| Compound | Space group | Theory | Result |
|---|---|---|---|
| BaMg4Sn2 | P4_2/mnm | r2SCAN | volume of the unit cell (14 atoms) 386.1 Å³ |
| Co3RuAg6Cu6 | Pm | PBEsol | volume of the unit cell (Z = 1) 214.8 Å³; volume per atom 13.43 Å³ |
| NaTi(HF2)F4 | P-1 | r2SCAN | volume of the unit cell 126.9 Å³; number of formula units Z 1 |
| NaInTe2 | P-3m1 | PET-OMat-S (machine-learned potential) | volume of the unit cell (Z = 1) 124.8 Å³; volume per atom 31.21 Å³ |